Calculated properties

With SCAN, we obtain for B2 NiSi in Pm-3m a cell volume of 21.69 Å³ and a number of formula units Z of 1. Calculations on monoclinic Nb2MoTe4 in P2_1/m with r2SCAN+rVV10 yield a cell volume (14 atoms) of 358.4 Å³. With DFT-r2SCAN, we obtain for tetragonal Ta4CrC4 in I4/m (remark: doubtful: a missing or small moment may come from starting with too little spin, or none) a cell volume V of 209.3 Å³ and a number of atoms in the cell of 18. With DFT-r2SCAN, we obtain for trigonal Th3Al6H in P3m1 a cell volume V (Z = 1) of 209.6 Å³ and a volume per atom of 20.96 Å³. With DFT-r2SCAN, we obtain for rhombohedral AlCrO3 in R3c a cell volume (hexagonal axes, 30 atoms) of 273.3 Å³. With r2SCAN+U, we obtain for monoclinic Na4NiPd3O8 in C2/m a volume of the conventional unit cell of 359.4 Å³ and a number of formula units Z of 2. Calculations on tetragonal MgIn2SnS4 in I-42m with rev-vdW-DF2 yield a cell volume (16 atoms) of 393.7 Å³ and a volume per atom of 24.61 Å³. Calculations on tetragonal ThAsTe in P4/nmm with DFT-r2SCAN yield a conventional cell volume (Z = 2) of 166.3 Å³ and a volume per atom of 27.72 Å³. With SevenNet-0+D3(BJ) (machine-learned potential), we obtain for monoclinic ordered Ge0.5Si0.5O2 in P2_1/c a unit cell volume of 104.2 Å³, a number of atoms in the cell of 12 and a volume per atom of 8.685 Å³. Calculations on MnRu4Al5 in P4/mmm with DFT-r2SCAN yield a conventional cell volume (Z = 1) of 134.7 Å³. Calculations on trigonal Ni2Ir5Pt2 in P-3m1 with DFT-r2SCAN yield a unit cell volume (9 atoms) of 124.6 Å³ and a volume per atom of 13.85 Å³. Calculations on Sr4SnTe5 in I4/mmm with DFT-PBEsol yield a conventional cell volume of 703.2 Å³, a number of atoms in the cell of 20 and a volume per atom of 35.16 Å³. With DFT-PBEsol, we obtain for rock-salt niobium monocarbide a conventional cell volume (8 atoms) of 87.81 Å³ and a volume per atom of 10.98 Å³. With optB88-vdW, we obtain for antiperovskite Sc3InN in Pm-3m a cell volume V of 88.19 Å³, a number of atoms in the cell of 5 and a volume per atom of 17.64 Å³. Calculations on monoclinic NiFe in Cm with PET-OMat-S (machine-learned potential) yield a cell volume V (Z = 8) of 179.9 Å³. Calculations on Nb3V5Pd in Imm2 with DFT-r2SCAN yield a unit cell volume (Z = 2) of 271.7 Å³. Calculations on TaNbO4 in C2/m with DFT-r2SCAN yield a conventional cell volume of 325.2 Å³ and a number of formula units Z of 4. With PET-OMat-S (machine-learned potential), we obtain for tetragonal LaVMnP2 in I-4m2 a unit-cell volume of 175.0 Å³, a number of atoms in the cell of 10 and a volume per atom of 17.50 Å³. With DFT-r2SCAN, we obtain for cubic SnSiO4 in F-43m a unit cell volume of 531.1 Å³ and a number of formula units Z of 4. With PET-OMat-S (machine-learned potential), we obtain for LiSmAg2P2 in P-3m1 a cell volume V (6 atoms) of 108.7 Å³. With PET-OMat-S (machine-learned potential), we obtain for orthorhombic HfTi2AlN in Cmcm a cell volume (20 atoms) of 298.5 Å³. With r2SCAN+D3(BJ)-ATM+SOC, we obtain for 1T-platinum disulfide a unit-cell volume of 57.06 Å³, a number of atoms in the cell of 3 and a volume per atom of 19.02 Å³. With DFT-r2SCAN, we obtain for rhombohedral ZnThF6 in R-3m a unit cell volume (hexagonal axes, 24 atoms) of 283.0 Å³. With LAK, we obtain for cubic Sr2AlSbO6 in Fm-3m a cell volume V (40 atoms) of 476.4 Å³.